r2SCAN shifted to the HSE06 gap gives Sc4Np4O11 (#6) a computed onset above band gap of 0.00 eV, an onset of direct absorption at 10 per μm of 1.68 eV, a direct absorption at 589 nm of 14 per μm and an efficiency of an ideal solar cell 0.5 μm thick by direct absorption of 33.0 %. r2SCAN+rVV10 shifted to the HSE06 gap predicts that Y7C2NI12 (#2) has a computed onset above band gap of 1.17 eV, an onset of direct absorption at 10 per μm of 2.95 eV, a direct absorption at 589 nm of 0.065 per μm and an efficiency of an ideal solar cell 0.5 μm thick by direct absorption of 4.8 %. r2SCAN+rVV10 shifted to the HSE06 gap gives NaPaI4 (C2/m) a computed onset above band gap of 0.10 eV, an onset of direct absorption at 10 per μm of 1.33 eV and an efficiency of an ideal solar cell 0.5 μm thick by direct absorption of 25.1 %. r2SCAN+rVV10 shifted to the HSE06 gap gives IrSeCl (#156) a computed onset above band gap of 0.07 eV, an onset of direct absorption at 10 per μm of 2.84 eV, a direct absorption at 589 nm of 0.00 per μm and an efficiency of an ideal solar cell 0.5 μm thick by direct absorption of 9.5 %. r2SCAN shifted to the HSE06 gap + spin-orbit coupling predicts that CsBiSiS4 (P21/c) has a computed onset above band gap of 0.08 eV, an onset of direct absorption at 10 per μm of 2.80 eV, a direct absorption at 589 nm of 0.00 per μm and an efficiency of an ideal solar cell 0.5 μm thick by direct absorption of 8.1 %. r2SCAN+U shifted to the HSE06 gap gives Na2Ni2FeO6 (#12) a computed onset above band gap of 0.05 eV, an onset of direct absorption at 10 per μm of 2.79 eV, a direct absorption at 589 nm of 0.00 per μm and an efficiency of an ideal solar cell 0.5 μm thick by direct absorption of 13.7 %. r2SCAN shifted to the HSE06 gap gives CaZrIrO6 (#163) a computed onset above band gap of 0.08 eV, an onset of direct absorption at 10 per μm of 2.29 eV, a direct absorption at 589 nm of 0.90 per μm and an efficiency of an ideal solar cell 0.5 μm thick by direct absorption of 19.5 %. r2SCAN shifted to the HSE06 gap predicts that CsPu(AsO4)2 (#147) has a computed onset above band gap of 0.09 eV, an onset of direct absorption at 10 per μm of 3.45 eV, a direct absorption at 589 nm of 0.00 per μm and an efficiency of an ideal solar cell 0.5 μm thick by direct absorption of 6.0 %. r2SCAN+rVV10 shifted to the HSE06 gap predicts that titanium trisulfide (#11) has a computed onset above band gap of 0.55 eV, an onset of direct absorption at 10 per μm of 1.82 eV and an efficiency of an ideal solar cell 0.5 μm thick by direct absorption of 18.8 %. r2SCAN shifted to the HSE06 gap gives ordered Y2CSe0.5S0.5 (#187) a computed onset above band gap of 0.43 eV, an onset of direct absorption at 10 per μm of 1.25 eV, a direct absorption at 589 nm of 19 per μm and an efficiency of an ideal solar cell 0.5 μm thick by direct absorption of 13.1 %. r2SCAN+rVV10 shifted to the HSE06 gap gives BaCu2SiSe3S (#1) a computed onset above band gap of 0.80 eV, an onset of direct absorption at 10 per μm of 3.19 eV, a direct absorption at 589 nm of 0.00 per μm and an efficiency of an ideal solar cell 0.5 μm thick by direct absorption of 7.4 %. r2SCAN+U shifted to the HSE06 gap predicts that Li5Fe3Sn2O10 (#2) has a computed onset above band gap of 0.06 eV, an onset of direct absorption at 10 per μm of 1.71 eV, a direct absorption at 589 nm of 0.46 per μm and an efficiency of an ideal solar cell 0.5 μm thick by direct absorption of 16.7 %.